DFT results

Task: estimate the r²SCAN+rVV10 result for Rb<sub>3</sub>CeU<sub>2</sub>S<sub>6</sub> in C2/m, no. 12.
Answer: size of the spin moment per cerium atom with spin-orbit interaction included 1.08 μ_B, size of the spin moment per uranium atom with spin-orbit interaction included 2.41 μ_B and total spin magnetic moment with spin-orbit coupling 6.76 μB per formula unit

Task: estimate the DFT (r2SCAN) result for Sr<sub>2</sub>Ga<sub>2</sub>F<sub>10</sub>·H<sub>2</sub>O in Cmce, no. 64.
Answer: number of electrons in occupied 1s states per H atom 0.4, hydrogen 1s band centre (filled states only, valence band top at zero) -5.89 eV, number of electrons in occupied 2p states per F atom 5.7 and fluorine 2p band centre (filled states only, valence band top at zero) -1.57 eV

Task: estimate the DFT (r2SCAN) result for Bi<sub>2</sub>TiO<sub>5</sub> in Cmc2<sub>1</sub>, no. 36.
Answer: highest linear electro-optical (Pockels) coefficient 6.47 pm/V, max. electro-optic FOM (n³r) 73.9 pm/V and maximum n³r/ε with ε along the applied field 1.99 pm/V

Task: estimate the r²SCAN+rVV10 result for InN(10-10) (P6<sub>3</sub>mc) covered by AlGa<sub>3</sub>N<sub>4</sub>(010) (Cm) [wurtzite (11-20)].
Answer: work of separation 1.92 J/m^2, d<sub>min</sub> (film–substrate) 1.54 Å and interfacial dipole shift -0.01 eV

Q: What does r²SCAN+rVV10 give for RbAm<sub>2</sub>Cl<sub>8</sub> in C2/m, no. 12?
A: The atomic volume is 26 A^3/atom.

Task: estimate the DFT (r2SCAN) result for Y3Au4Sn4 in Immm.
Answer: reflectance at 450 nm 53 %, reflectance at 550 nm 51 %, reflectance at 633 nm 54 % and reflectance at 650 nm 54 %

Task: estimate the r²SCAN + spin-orbit coupling result for free holes in chalcopyrite CuGaTe<sub>2</sub> (remark: The undoped crystal's own electrons and holes change the coefficient by 10 μV/K or more up to 10¹⁹ per cm³ at 900 K, and the second set's often at heavier doping and lower temperature too. Those values hang on the gap, and on giving electrons and holes the same relaxation time. r2SCAN usually makes a gap too narrow. HSE06 gives these bands a gap of 1.18 eV).
Answer: 600 K Seebeck coefficient when doped to 1e+18 carriers per cubic centimeter 526 μV K⁻¹, 600 K Seebeck coefficient when doped to 1e+19 carriers per cubic centimeter 336 μV K⁻¹, 600 K Seebeck coefficient when doped to 1e+20 carriers per cubic centimeter 161 μV K⁻¹ and 600 K Seebeck coefficient when doped to 1e+21 carriers per cubic centimeter 65 μV K⁻¹

Q: What does DFT (r2SCAN) give for Np<sub>2</sub>PuO<sub>6</sub> in Immm, no. 71?
A: The hole effective mass along the b axis is 29 m_e and the c-axis hole effective mass is 43 m_e.

Task: estimate the DFT (r2SCAN) result for Hf2V2Rh in I4/mmm.
Answer: net magnetic moment μ 0.0 μ_B/atom

Q: What does hybrid DFT (HSE06) give for Cs<sub>2</sub>Na<sub>2</sub>PuS<sub>4</sub> in C2/m, no. 12?
A: The computed energy gap is 1.9 eV.

Task: estimate the DFT (PBEsol) result for Sn<sub>2</sub>Ge<sub>7</sub>Si<sub>3</sub> in P3m1, no. 156 (shear strain of +1.5% between the [1-100] and [11-20] directions).
Answer: lowest optical phonon frequency at Γ (imaginary shown as negative) 34.70 cm⁻¹

Q: What does r²SCAN+rVV10 with HSE06 band edges give for a Ti<sub>2</sub>GaN(0001) (P6<sub>3</sub>/mmc)/ZnTiO<sub>3</sub>(0001) (R-3) Schottky contact (remark: this method failed a lab check: a barrier's change between two metals on one substrate)?
A: The E<sub>c</sub> − E<sub>F</sub> at the interface is 0.67 eV and the E<sub>F</sub> − E<sub>v</sub> at the interface is 4.09 eV.